First-principles data

| Crystal | Symmetry | Functional | Remark | net magnetization [μ_B/atom] |
|---|---|---|---|---|
| TaNi₃S₄ | P-43m | DFT (r2SCAN) | - | 0.4 |
| Co₁₂P₇ | P-6 | DFT (r2SCAN) | - | 0.0 |
| SnSiS4 | C2/m | r2SCAN+rVV10 | - | 0.0 |
| Mn₂NbS₆ | C2/m | DFT (r2SCAN) | the magnetic order is undecided | 0.6 |
| Sc6ZrIn5 | Immm | DFT (r2SCAN) | - | 0.2 |
| YFe₄As₁₂ | Im-3 | DFT (r2SCAN) | - | 0.1 |
| RbRhUS₃ | Cmcm | DFT (r2SCAN) | - | 0.0 |
| Sr₂Cu(HSeO₃)₂(SeO₃)₂ | P-1 | DFT (r2SCAN) | - | 0.0 |